Simulation summary

Within r2SCAN meta-GGA, Ca2AuSn in P4/mmm is found to have an average QTAIM charge of Ca of 1.36 e, an average QTAIM charge of Au of -1.44 e and an average QTAIM charge of Sn of -1.27 e.

Within r2SCAN meta-GGA, VIrAl₂ in Fm-3m is found to have an average QTAIM charge of V of 0.52 e, an average QTAIM charge of Ir of -4.19 e and an average QTAIM charge of Al of 1.84 e.

Within r2SCAN+rVV10, C₅H₈N₁₀ in P2₁ is found to have an average QTAIM charge of C of 0.99 e, an average QTAIM charge of H of 0.46 e and an average QTAIM charge of N of -0.86 e.

Within r2SCAN meta-GGA, TaCoIrAl in F-43m is found to have an average QTAIM charge of Ta of 1.39 e, an average QTAIM charge of Co of -0.43 e, an average QTAIM charge of Ir of -2.90 e and an average QTAIM charge of Al of 1.93 e.

La₁₀Sb₃Se₇ in C2/m was studied in r2SCAN+rVV10, where its average QTAIM charge of La equals 1.56 e, its average QTAIM charge of Sb equals -1.72 e and its average QTAIM charge of Se equals -1.49 e.

Mg3Zn2Ga in Cmmm was studied in r2SCAN meta-GGA, where its average QTAIM charge of Mg equals 1.54 e, its average QTAIM charge of Zn equals -1.47 e and its average QTAIM charge of Ga equals -1.69 e.

Within r2SCAN meta-GGA, CoMnS4 in P21/c is found to have an average QTAIM charge of Co of 0.88 e, an average QTAIM charge of Mn of 1.27 e and an average QTAIM charge of S of -0.54 e.

Within r2SCAN meta-GGA, Ba₂(Se₂O₅)(SeO₃) in P-1 is found to have an average QTAIM charge of Ba of 1.69 e, an average QTAIM charge of Se of 2.02 e and an average QTAIM charge of O of -1.18 e.